Computed values

| Crystal | Space group | System | Method | Result |
|---|---|---|---|---|
| Ag2SrBaAs2 | #164 | conduction electrons | HSE06+SOC | thermopower at 300 K for a doping level of 1e+18 cm⁻³ -259 μV K⁻¹; thermopower at 300 K for a doping level of 1e+19 cm⁻³ -192 μV K⁻¹; thermopower at 300 K for a doping level of 1e+20 cm⁻³ -159 μV K⁻¹; thermopower at 300 K for a doping level of 1e+21 cm⁻³ -49 μV K⁻¹ |
| 1T-ZrS2 | - | holes | HSE06+SOC | thermopower at 300 K for a doping level of 1e+18 cm⁻³ 573 μV K⁻¹; thermopower at 300 K for a doping level of 1e+19 cm⁻³ 374 μV K⁻¹; thermopower at 300 K for a doping level of 1e+20 cm⁻³ 176 μV K⁻¹; thermopower at 300 K for a doping level of 1e+21 cm⁻³ 42 μV K⁻¹ |
| BaO | P63/mmc | holes | HSE06+SOC | thermopower at 300 K for a doping level of 1e+18 cm⁻³ 653 μV K⁻¹; thermopower at 300 K for a doping level of 1e+19 cm⁻³ 456 μV K⁻¹; thermopower at 300 K for a doping level of 1e+20 cm⁻³ 264 μV K⁻¹; thermopower at 300 K for a doping level of 1e+21 cm⁻³ 105 μV K⁻¹ |
| RbCdBr3 | Pnma | electrons | HSE06+SOC | thermopower at 300 K for a doping level of 1e+18 cm⁻³ -353 μV K⁻¹; thermopower at 300 K for a doping level of 1e+19 cm⁻³ -168 μV K⁻¹; thermopower at 300 K for a doping level of 1e+20 cm⁻³ -49 μV K⁻¹ |